Simulation summary

Sc7YN8 [C2/m]
functional: PET-OMat-S (machine-learned potential)
unit-cell volume (32 atoms): 382.2 Å³

ZrTaN₂ [P6̄m2, hexagonal]
functional: DFT-PBE
unit-cell volume: 45.39 Å³
number of atoms in the cell: 4

ScAl(OH)₂F₄ [Imma, orthorhombic]
functional: DFT-HSE06
unit-cell volume: 561.2 Å³
number of formula units Z: 4

NbTaMo [I4mm]
functional: SevenNet-l3i5 (machine-learned potential)
unit-cell volume (Z = 2): 104.8 Å³